Computed values

1. Ir$_{4}$Ni (I4/m, no. 87): HSE06 hybrid DFT conventional cell volume (Z = 2) 133.5 Å³
2. MnPdGe (P-62m): r2SCAN meta-GGA conventional cell volume (Z = 3) 138.5 Å³
3. As$_{4}$BiHg$_{4}$K$_{8}$Sb$_{3}$Sr$_{4}$ (Pm, no. 6): r²SCAN+rVV10 conventional cell volume (Z = 1) 739.2 Å³
4. CuMgO2 (Cmme): r²SCAN+U+rVV10 conventional cell volume 149.8 Å³, number of formula units Z 4
5. C$_{8}$H$_{13}$Cl$_{2}$N$_{5}$O$_{4}$Zn (P$\bar{1}$, no. 2): r²SCAN+rVV10 conventional cell volume (Z = 2) 654.7 Å³
6. Al$_{8}$Cu$_{4}$Y (I4/mmm, no. 139): r2SCAN meta-GGA conventional cell volume (Z = 2) 389.0 Å³
7. GeSbScSe (P3m1, no. 156): rVV10 conventional cell volume 123.2 Å³, number of formula units Z 1
8. HNaTeZn (R$\bar{3}$m, no. 166): r²SCAN+D4 conventional cell volume (hexagonal axes) 510.8 Å³, number of atoms in the cell 24
9. CoCuPt (P3m1, no. 156): MACE-MPA-0 (machine-learned potential) conventional cell volume (3 atoms) 39.74 Å³
10. AgNi$_{2}$Pt$_{2}$Ru$_{3}$ (Pmm2, no. 25): DFT (PBEsol) (remark: doubtful: it relaxed to a cell whose proportions differ from the given one's by over 8%) conventional cell volume (8 atoms) 107.5 Å³
11. HfSnTe3 (R-3): r2SCAN meta-GGA conventional cell volume (hexagonal axes, Z = 6) 1019 Å³
12. O$_{6}$SeY$_{2}$ (I$\bar{4}$2m, no. 121): DFT (PBEsol) conventional cell volume (Z = 2) 238.8 Å³
13. beta-B$_{2}$Mo (R$\bar{3}$m, no. 166): r2SCAN meta-GGA conventional cell volume (hexagonal axes, 18 atoms) 164.7 Å³, volume per atom 9.150 Å³
14. CNbSiTa (R3m, no. 160): PET-OMAD-S (machine-learned potential) conventional cell volume (hexagonal axes, Z = 3) 165.8 Å³, volume per atom 13.82 Å³
15. InGaAl2N4 (P3m1): DFT (PBEsol) conventional cell volume 95.07 Å³, number of formula units Z 1, volume per atom 11.88 Å³
16. Zr2MoAu (P4/mmm): AM05 conventional cell volume (Z = 1) 74.31 Å³
17. Te$_{4}$V$_{3}$ (C2/m, no. 12): DFT (PBEsol) conventional cell volume 294.2 Å³, number of atoms in the cell 14
18. CdGe2O5 (P-1): r²SCAN+rVV10 conventional cell volume 177.4 Å³, number of atoms in the cell 16, volume per atom 11.09 Å³
19. B$_{5}$Cu$_{3}$Pt$_{9}$ (P$\bar{6}$2m, no. 189): r2SCAN meta-GGA conventional cell volume (17 atoms) 209.1 Å³, volume per atom 12.30 Å³
20. RhAgCu6 (Pmm2): DFT (PBEsol) conventional cell volume (Z = 1) 99.18 Å³, volume per atom 12.40 Å³
21. Ti2Fe3Al (P4/mmm): r2SCAN meta-GGA conventional cell volume 73.62 Å³, number of atoms in the cell 6
22. Cd2HfZrO6 (R3): DFT-LDA conventional cell volume (hexagonal axes, 30 atoms) 372.6 Å³
23. Co$_{8}$Ru (I4/mmm, no. 139): MACE-MPA-0 (machine-learned potential) conventional cell volume 203.5 Å³, number of atoms in the cell 18, volume per atom 11.31 Å³
24. ordered Nb$_{0.25}$Ta$_{0.75}$Co$_{2}$ (P3m1, no. 156): MACE-MPA-0 (machine-learned potential) conventional cell volume 153.4 Å³, number of atoms in the cell 12, volume per atom 12.79 Å³